{"compound": "Ba7Nb(BO3)6", "space_group": "R-3", "method": "r²SCAN", "elastic stiffness constant C11 [GPa]": 92.8, "elastic stiffness constant C12 [GPa]": 34.8, "elastic stiffness constant C13 [GPa]": 51.2, "elastic stiffness constant C33 [GPa]": 133, "elastic stiffness constant C44 [GPa]": 29.7, "elastic stiffness constant C14 [GPa]": -2.7}
{"compound": "Sc2Ga3Al3", "space_group": "Pmmm", "method": "r²SCAN", "elastic stiffness constant C44 [GPa]": 66.9, "elastic stiffness constant C55 [GPa]": 62.0, "elastic stiffness constant C66 [GPa]": 63.1}
{"compound": "Co6Al5Ge", "space_group": "Cmmm", "method": "r²SCAN", "elastic stiffness constant C44 [GPa]": 149, "elastic stiffness constant C55 [GPa]": 148, "elastic stiffness constant C66 [GPa]": 99.8}
{"compound": "LaPtIn4", "space_group": "Cmcm", "method": "r²SCAN", "elastic stiffness constant C11 [GPa]": 127, "elastic stiffness constant C12 [GPa]": 40.5, "elastic stiffness constant C13 [GPa]": 72.8, "elastic stiffness constant C22 [GPa]": 141, "elastic stiffness constant C23 [GPa]": 49.4, "elastic stiffness constant C33 [GPa]": 100}
{"compound": "TaMn2", "space_group": "Fd-3m", "method": "r²SCAN", "elastic stiffness constant C11 [GPa]": 267, "elastic stiffness constant C12 [GPa]": 72.6, "elastic stiffness constant C44 [GPa]": 105}
{"compound": "Sr2B2O5", "space_group": "P-1", "method": "r²SCAN", "elastic stiffness constant C11 [GPa]": 107, "elastic stiffness constant C12 [GPa]": 53.9, "elastic stiffness constant C13 [GPa]": 68.8, "elastic stiffness constant C22 [GPa]": 125, "elastic stiffness constant C23 [GPa]": 50.8, "elastic stiffness constant C33 [GPa]": 140}
{"compound": "Cs2S5O16", "space_group": "P2_1", "method": "r²SCAN", "elastic stiffness constant C46 [GPa]": 1.3}
{"compound": "Y2RuPd3Si4", "space_group": "P-4m2", "method": "r²SCAN", "elastic stiffness constant C11 [GPa]": 241, "elastic stiffness constant C12 [GPa]": 95.5, "elastic stiffness constant C13 [GPa]": 109, "elastic stiffness constant C33 [GPa]": 256, "elastic stiffness constant C44 [GPa]": 82.2, "elastic stiffness constant C66 [GPa]": 86.5}
{"compound": "CaMgTi2O6", "space_group": "R3", "method": "r²SCAN", "elastic stiffness constant C11 [GPa]": 318, "elastic stiffness constant C12 [GPa]": 142, "elastic stiffness constant C13 [GPa]": 80.7, "elastic stiffness constant C33 [GPa]": 229, "elastic stiffness constant C44 [GPa]": 68.0, "elastic stiffness constant C14 [GPa]": 11.6}
{"compound": "YNpO4(OH)2", "space_group": "P-1", "method": "r²SCAN", "elastic stiffness constant C45 [GPa]": -0.3, "elastic stiffness constant C46 [GPa]": 1.5, "elastic stiffness constant C56 [GPa]": -25.6}
{"compound": "CuAgGa", "space_group": "C2/m", "method": "r²SCAN", "elastic stiffness constant C46 [GPa]": -11.0}
{"compound": "Sb4O2S3", "space_group": "P-1", "method": "r2SCAN+rVV10", "elastic stiffness constant C45 [GPa]": 0.1, "elastic stiffness constant C46 [GPa]": -0.4, "elastic stiffness constant C56 [GPa]": -2.7}